Calculated properties

We ran DFT (r2SCAN) on Cr23C6-type Ni21Al2B6 and found that its orbital-resolved DOS at E_F for Ni 3d (eV⁻¹ per Ni atom) is 0.62, its orbital-resolved DOS at E_F for Al 3p (eV⁻¹ per Al atom) is 0.17 and its orbital-resolved DOS at E_F for B 2p (eV⁻¹ per B atom) is 0.13.